GGA-PBE run on Ta2VCAs (Cmcm, no. 63) finished: cell volume per atom = 14.0 Å³ per atom
r²SCAN run on Ni9H (I4/mmm, no. 139) finished: formation energy from the elements = 0.02 eV/atom
r²SCAN run on ZrTi2Sn (P42/mmc, no. 131) finished: modulus of rigidity = 51 GPa, modulus of elasticity = 131 GPa
r²SCAN run on MgPaF6 (I4/m, no. 87) (remark: the magnetic order is undecided) finished: highest magnetic moment on any atom = 0.79 Bohr magnetons, magnetization = 0.08 T, energy of the lowest non-ferromagnetic order relative to the ferromagnetic state = 0.0 meV per magnetic atom
GGA-PBEsol run on rock-salt LaP (Fm-3m) finished: N(E) within ~0.2 eV of E_F = 0.112 states/eV per atom
r2SCAN+rVV10 run on InNbMo2S6 (P-62m, no. 189) finished: mass density = 4.57 g cm⁻³, energy relative to competing phases = 14 meV per atom, cohesive energy E_c = 4.99 eV/atom
r²SCAN run on CdZn2Ga2O6 (R3m, no. 160) finished: directional harmonic mean hole mass ⟨1/m_h*⟩⁻¹ = 0.995 m_e
r2SCAN+D4 run on LiBrO4·3H2O (P63mc) finished: mass density = 2.45 g cm⁻³, energy relative to competing phases = 94 meV per atom